1. Be4CaMgP4 [I-4m2, no. 119]: AFQMC on cohesion (with the RPA's size correction) E_coh (AFQMC) 3.81 eV/atom, fraction of the cohesive energy due to electron correlation 37 %
2. F2O6S2Zn [P-3, no. 147]: r²SCAN+rVV10 electric field gradient (EFG) Vzz at fluorine nuclei 24.6 ×10²¹ V/m², EFG asymmetry parameter η at the F site 0.00
3. Ag2ZnBr4 [I-42m]: r²SCAN+rVV10 shear modulus μ 2.7 GPa, Young's modulus of elasticity 7.8 GPa, Poisson coefficient 0.42, ρ 4.90 g/cc, bulk modulus 14.5 GPa, AU 1.6
4. C8H4O4Sn [C2, no. 5]: r²SCAN+rVV10 density of states effective mass of holes 9.7 m_0, effective density of states in the valence band at 300 K 7.6e+20 cm^-3, energy separation between the two highest valence bands 0.63 eV
5. Bi12O20Ti [I23, no. 197], lead incorporated on the bismuth sublattice: r²SCAN with HSE06 band edges full width at half maximum of the emission band at 300 K for electron capture at charge 0 0.55 eV
6. AuCu4Ga2 [Immm, no. 71]: r²SCAN E_form -0.09 eV/atom
7. AlCo2Y6 [Immm, no. 71]: r²SCAN maximum ρλ over the transport axes 57.0 ×10⁻¹⁶ Ω m², current spin polarization 21 %
8. wurtz-kesterite copper zinc silicon sulfide, XPS Si 2p3/2 signal: HSE06 binding energy below the valence band edge 100.56 eV
9. Ca3InSn2 [P4/mmm, no. 123]: r²SCAN abs. cross section per particle volume (small sphere in water, 400–700 nm) 30 μm²/μm³, abs. cross section per particle volume (small sphere in water, 700–1350 nm) 3.9 μm²/μm³
10. GaGeSe glass (atomic ratio Ga:Ge:Se = 30:39:31): r²SCAN with HSE06's shift (remark: a learned potential made the glass; this method failed a lab check: Tauc gap, between like materials) computed band gap energy by the Tauc method 0.899 eV
11. CdCoLa4 [F-43m, no. 216]: r²SCAN average Bader volume of La 28.9 Å3, average Bader volume of Co 24.7 Å3, average Bader volume of Cd 32.1 Å3
12. stibnite (antimony(III) sulfide), temperature: 300 K: r²SCAN+rVV10 percentage ratio of third-order to harmonic forces under classical thermal sampling 17, percentage contribution of four-phonon processes to the scattering of heat-carrying phonons 14, off-diagonal contribution to lattice thermal conductivity in percent 20